Computed values

Formula; Symmetry; Case; Theory; Remark; Result
orthorhombic GaMn; Cmcm; [100], [010] shear strain component = +2.4%; PET-OMat-S (machine-learned potential); without LO-TO splitting; top zone-centre optical mode 264 cm-1
rhombohedral NbHPo2; R3m; -; r²SCAN shifted to the HSE06 gap + spin-orbit coupling; -; "long-wavelength index of refraction 4.03; ε_inf 16.2; RI at 589 nm 5.41; zero-frequency electronic birefringence Δn(0) 0.498; birefringence at 589 nm 1.849; E_onset (direct absorption, α = 1/μm) 1.27 eV"
tetragonal ordered Hf0.8Ti0.2N; I4/m; (110)-oriented surface, 19.9 Å thick; DFT-r2SCAN; -; WF 2.74 eV
ScSi on Ge(001); -; -; DFT-r2SCAN; -; γ_int 0.44 J m-2